Task: estimate the DFT-r2SCAN result for the Hf-Zn-In compound Hf₂ZnIn (#123).
Answer: ε′(633 nm) -0.07 and imaginary part of the relative permittivity at 633 nm 15

Task: estimate the DFT-r2SCAN result for GdNi2Ga3 (P6/mmm).
Answer: ε′(633 nm) -1.1 and imaginary part of the relative permittivity at 633 nm 17

Task: estimate the DFT-r2SCAN result for yttrium rhodium germanide (YRh₃Ge₂) (#191).
Answer: ε′(633 nm) -5.9 and imaginary part of the relative permittivity at 633 nm 22

Task: estimate the DFT-r2SCAN result for strontium gallium germanide (Sr₄GaGe₃) (#25).
Answer: ε′(633 nm) 11 and imaginary part of the relative permittivity at 633 nm 12

Task: estimate the DFT-r2SCAN result for SrPdAuAl2 (P4/nmm).
Answer: ε′(633 nm) -14 and imaginary part of the relative permittivity at 633 nm 12

Q: What does DFT-r2SCAN give for the Ca-Ir-Zn-Ga compound Ca₂Ir₂Zn₃Ga (#8)?
A: The ε′(633 nm) is -9.8 and the imaginary part of the relative permittivity at 633 nm is 23.

Q: What does r2SCAN+rVV10 give for bismuth iodide (Bi₉I₂) (#11)?
A: The ε′(633 nm) is 18 and the imaginary part of the relative permittivity at 633 nm is 26.

Task: estimate the DFT-r2SCAN result for the Ti-Ni-Zn compound Ti₂Ni₂Zn₃ (#166).
Answer: ε′(633 nm) -4.7 and imaginary part of the relative permittivity at 633 nm 24